First-principles data

Compound	Space group	Theory	Remark	Net moment per formula unit [μB]
K4HfTe3Cl2	Cmcm	r2SCAN+rVV10	-	0.00
Si6V5W5	No. 8	DFT-r2SCAN	-	0.00
As2MoO8Ra	No. 12	r2SCAN+U	-	0.00
CdCoFe	No. 156	SOGGA11	another spin order may be lower	3.69
Tl7Bi	I4/mmm	DFT-r2SCAN	-	0.00
Gd3OSc	No. 221	HISS	not the ground state	24.84
KBaBiWO6	Cm	DFT-r2SCAN	-	0.00
Fe4Pd	No. 166	DFT-r2SCAN	-	12.06
CoFeSiTi	No. 216	BLYP	other calculations of this phase find no net moment	0.98
MnTe2	C2/m	r2SCAN+rVV10	another spin order may be lower	3.15
Mn7Zr6	No. 12	DFT-r2SCAN	the magnetic order is undecided	6.84
B4GdW	No. 191	DFT-r2SCAN	-	6.80
SZn	No. 180	HSE06+D3	-	0.00
CoCu2Mg	No. 111	DFT-PBE	-	0.00
LiS8Sc5	No. 12	DFT-r2SCAN	-	0.00
AlAsCa2S2	No. 160	DFT-r2SCAN	-	0.00